K3NaMg2Pb2 (space group Pm); HSE06; computed band gap: 0.0 eV
CdSnSeO<sub>6</sub> (space group #149); PBEsol; computed band gap: 0.9 eV
magnesium oxide (MgO), r²SCAN-relaxed geometry; HISS; computed band gap: 7.8 eV; vs experiment: band gap = 7.8 eV (magnesia)
ThCl4 (space group I41/a), (101) surface, 11.5 Å film; HISS+SOC; computed band gap: 6.2 eV
ZrNbAl<sub>4</sub> (space group #216), (001) biaxial strain, ε = -0.5%; HSE06; computed band gap: 0.0 eV
Hf2Rh5PtB (space group Cm); r2SCAN; computed band gap: 0.0 eV
Eu<sub>2</sub>Sc<sub>2</sub>Ge<sub>2</sub>O (space group #139); HSE06; computed band gap: 0.0 eV
GaBrCl (space group #12); r2SCAN+rVV10; computed band gap: 3.3 eV
NaScS2 (space group R3m); LAK; computed band gap: 2.4 eV
(010) MnIr<sub>2</sub>Ni<sub>6</sub> surface (space group #2), slab thickness = 8.5 Å; PBEsol (remark: not the ground state; doubtful: the cell isn't fully relaxed); computed band gap: 0.0 eV
Cs<sub>2</sub>Hf<sub>7</sub>O<sub>15</sub> (space group #12); HSE06; computed band gap: 6.1 eV
Cs<sub>4</sub>Li<sub>4</sub>Cu<sub>2</sub>Ga<sub>2</sub>Se<sub>5</sub>S<sub>3</sub> (space group #1); r2SCAN; computed band gap: 2.4 eV
8H-silicon carbide; r2SCAN; computed band gap: 2.1 eV; vs experiment: band gap = 2.86 eV (8H, indirect, exciton gap)
K<sub>2</sub>HgZnAs<sub>2</sub> (space group #187); HSE06; computed band gap: 0.0 eV
CsRbMgPb (space group #40); HSE12s; computed band gap: 0.2 eV
La<sub>2</sub>Pt<sub>4</sub>CuP<sub>3</sub> (space group #115); r2SCAN; computed band gap: 0.0 eV